NiOs3Sc2 (space group R-3m) | r2SCAN | orientationally averaged coefficient of linear thermal expansion αL at 300 K from fully quasiharmonic r²SCAN calculations 7.4 ppm/°C | proportion of the positive part of the thermal expansion coefficient α at 300 K cancelled by phonons with Grüneisen parameter γ < 0, from the r2SCAN functional 0.00 % | r2SCAN mismatch in average coefficient of linear thermal expansion over 300–1000 K against a target of 8 × 10⁻⁶/K 0.5 ppm/°C